{"formula": "La2PtO4 (lanthanum platinum oxide)", "sg": "I4/mmm, #139", "xc": "r2SCAN meta-GGA", "unscreened plasma energy of free electrons [eV]": 1.80, "least unscreened plasma energy over polarisations [eV]": 0.02, "lowest plasmon [eV]": 0.87, "interband onset [eV]": 1.83, "width of clear window above plasmon [eV]": 0.96, "sunlight absorbed by an opaque piece [%]": 81}
{"formula": "intermetallic Hf3Rh4Al", "sg": "P4/mmm, #123", "xc": "r2SCAN meta-GGA", "unscreened plasma energy of free electrons [eV]": 4.89, "least unscreened plasma energy over polarisations [eV]": 2.93, "lowest plasmon [eV]": 13.15, "sunlight absorbed by an opaque piece [%]": 46, "daylight through a 10 nm film [%]": 42, "width of hyperbolic range [eV]": 0.00}
{"formula": "BaSrZn2Ge2 (barium strontium zinc germanide)", "sg": "P-3m1, #164", "xc": "r2SCAN meta-GGA", "unscreened plasma energy of free electrons [eV]": 1.75, "least unscreened plasma energy over polarisations [eV]": 0.90, "lowest plasmon [eV]": 11.22, "sunlight absorbed by an opaque piece [%]": 56, "daylight through a 10 nm film [%]": 29, "width of hyperbolic range [eV]": 0.00}
{"formula": "intermetallic CaLaRh4", "sg": "F-43m, #216", "xc": "r2SCAN meta-GGA", "unscreened plasma energy of free electrons [eV]": 4.29, "lowest plasmon [eV]": 10.12, "plasmonic quality −ε1/ε2 at 633 nm": 0.75, "sunlight absorbed by an opaque piece [%]": 35, "daylight through a 10 nm film [%]": 30, "mean interband ε2 from 800 to 2500 nm": 53}
{"formula": "intermetallic Ba5Ag4In", "sg": "P4/mmm, #123", "xc": "r2SCAN meta-GGA", "unscreened plasma energy of free electrons [eV]": 3.54, "least unscreened plasma energy over polarisations [eV]": 2.83, "lowest plasmon [eV]": 6.67, "sunlight absorbed by an opaque piece [%]": 46, "daylight through a 10 nm film [%]": 42, "width of hyperbolic range [eV]": 0.00}
{"formula": "CrPdAs (chromium palladium arsenide)", "sg": "P-62m, #189", "xc": "r2SCAN meta-GGA", "unscreened plasma energy of free electrons [eV]": 2.49, "least unscreened plasma energy over polarisations [eV]": 2.17, "lowest plasmon [eV]": 16.49, "sunlight absorbed by an opaque piece [%]": 49, "daylight through a 10 nm film [%]": 22, "width of hyperbolic range [eV]": 0.00}
{"formula": "intermetallic CaPt2Zn2", "sg": "I4/mmm, #139", "xc": "r2SCAN meta-GGA", "unscreened plasma energy of free electrons [eV]": 4.70, "least unscreened plasma energy over polarisations [eV]": 2.61, "lowest plasmon [eV]": 11.00, "plasmonic quality −ε1/ε2 at 633 nm": 0.58, "sunlight absorbed by an opaque piece [%]": 34, "daylight through a 10 nm film [%]": 28}
{"formula": "intermetallic ScZr5", "sg": "Amm2, #38", "xc": "r2SCAN meta-GGA", "unscreened plasma energy of free electrons [eV]": 3.00, "least unscreened plasma energy over polarisations [eV]": 2.70, "lowest plasmon [eV]": 7.37, "plasmonic quality −ε1/ε2 at 633 nm": 0.09, "sunlight absorbed by an opaque piece [%]": 38, "daylight through a 10 nm film [%]": 16}